Computed values

Within r2SCAN, VMnOsGe [F-43m] is found to have a magnetic moment per formula unit of 0.45 μB.
Within r2SCANh, AgCu7Ga8O16 [C2/m] is found to have a total spin moment per formula unit of 0.00 μB.
ZrGeSb [P4/nmm] was studied in r2SCAN, where its magnetic moment equals 0.00 μB/formula unit.
Within r2SCAN+rVV10, Cs2TeSe3 [P-3] is found to have a magnetic moment per formula unit of 0.00 μB.
NbAl2 [Cmmm] was studied in r2SCAN, where its net moment per formula unit equals 0.00 μB.
Within r2SCAN, SrMo2SnAs6 [P1] is found to have a total magnetic moment of 0.00 μB per formula unit.
Cu(CO)(PF6) [P2_13] was studied in r2SCAN+U+rVV10, where its net moment equals 0.00 μB/formula unit.
FeOCl-type TiOCl [Pmmn] was studied in PBE, where its magnetic moment per formula unit equals 0.00 μB.
CoRu [P3m1] was studied in r2SCAN+rVV10 (remark: another spin order may be lower), where its magnetic moment per formula unit equals 2.18 μB.
Within r2SCAN, ThRhSn [P-62m] is found to have a total magnetic moment of 0.00 μB/formula unit.
Cs6TlPb8 [R-3] was studied in r2SCAN+rVV10, where its magnetic moment equals 0.00 μB/formula unit.
Within PBEsol, HfNbMn2 [P4/mmm] is found to have a magnetic moment of 0.35 μB/formula unit.